DFT results

Within r²SCAN+U, MgMn₂P₂O₈ (P1̄, no. 2) is found to have an E above hull of 33 meV/atom and a mass per unit volume of 3.43 g/cc.

Within r²SCAN+rVV10, SnKRbSeS₂ (P1̄, no. 2) is found to have an E above hull of 0.0 meV/atom, an E_coh of 3.44 eV per atom, a mass per unit volume of 3.36 g/cc and a formation energy with SOC of -1.096 eV per atom.

RhCuLiF₆ (C2/c, no. 15) was studied in r²SCAN, where its E above hull equals 12 meV/atom, its E_coh equals 3.92 eV per atom and its mass per unit volume equals 4.91 g/cc.

Within r²SCAN, Pt₄Ti₃As₄ (I4̄2m, no. 121) is found to have an E above hull of 46 meV/atom, an E_coh of 5.22 eV per atom, a mass per unit volume of 9.77 g/cc and a formation energy with SOC of -0.824 eV per atom.

Fe₂CeF₈ (Cm, no. 8) was studied in r²SCAN+U, where its E above hull equals 53 meV/atom and its mass per unit volume equals 4.65 g/cc.

Ru₂TmBa₃O₉ (P6₃/mmc, no. 194) was studied in r²SCAN (remark: 4f levels left out), where its E above hull equals 0.0 meV/atom, its mass per unit volume equals 7.15 g/cc and its M_tot (excl. 4f) equals 0.00 μB per formula unit.

Within r²SCAN+rVV10, C₂H₄N₁₂ (P2₁/c, no. 14) is found to have an E above hull of 494 meV/atom, an E_coh of 4.23 eV per atom and a mass per unit volume of 1.74 g/cc.

Within r²SCAN+rVV10, PaRb₂Sb₂S₆ (C2/m, no. 12) is found to have an E above hull of 84 meV/atom, an E_coh of 4.07 eV per atom, a mass per unit volume of 4.25 g/cc and a formation energy with SOC of -1.098 eV per atom.